Simulation summary

## Al₂₅Si₁₂.₅O₆₂.₅ glass, carbon substituting for oxygen, site-averaged
HSE06 hybrid DFT results
remark: this method failed its lab check; a learned potential made the glass; HSE06 spreads holes too much in silica
(+/2+) level relative to the valence band maximum: 2.66 eV
(+/2+) level's depth below the conduction band minimum: 3.08 eV
(0/+) level relative to the valence band maximum: 2.73 eV
(0/+) level's depth below the conduction band minimum: 3.01 eV
(-/0) level relative to the valence band maximum: 3.12 eV
(-/0) level's depth below the conduction band minimum: 2.62 eV

## Mn₂SbSe₆Tl₂ (#12), recoil-free γ-ray resonance absorption by antimony-121
r2SCAN+rVV10 results
isomeric shift of Sb referred to InSb: -5.18 mm/s
e²qQ for Sb: 0.51 mm/s
antimony electric field gradient (Vzz): -1.16 ×10²¹ V/m²
Sb quadrupolar asymmetry parameter ηQ: 0.35